Q: What does r²SCAN+rVV10 give for C8H9NO in P-1, #2?
A: The calculated band gap is 3.6 eV.

Q: What does r²SCAN+rVV10 give for Hg2SO4 in P2/c, #13?
A: The calculated band gap is 2.4 eV.

Task: estimate the HSE result for RbCoNbS3 in P2_1/m, #11.
Answer: calculated band gap 0.9 eV

Task: estimate the HSE result for Ba2GdMoO6 in C2/m, #12.
Answer: calculated band gap 1.2 eV

Q: What does AM05 give for La8AgAuAl2 in I4/mmm, #139 (+4.5% shear strain between [100] and [001])?
A: The calculated band gap is 0.0 eV.

Task: estimate the HSE result for Na2Mn(CO3)(PO4) in P2_1/m, #11.
Answer: calculated band gap 2.3 eV

Q: What does DD-r²SCANH with spin-orbit coupling give for ordered Sr0.5Ca0.5AlSiN3 in P1, #1?
A: The calculated band gap is 5.5 eV.

Q: What does GGA-PBEsol give for WRu5Al4 in P4/mmm, #123?
A: The calculated band gap is 0.0 eV.